With r2SCAN+rVV10, we obtain for Li2HgSnSe4 in I-42m a unit cell volume of 411.5 Å³ and a number of formula units Z of 2.
Calculations on Nb3Ru2Mo4 intermetallic in P-3m1 with DFT-PBEsol yield a unit cell volume (Z = 1) of 139.8 Å³.
Calculations on MgZn2S2Se in I4mm with DFT-r2SCAN yield a unit cell volume (12 atoms) of 224.7 Å³.
Calculations on CuTa in Cmcm with EAM (force field) (remark: doubtful: it relaxed to a cell whose proportions differ from the given one's by over 8%) yield a unit cell volume of 114.4 Å³, a number of atoms in the cell of 8 and a volume per atom of 14.29 Å³.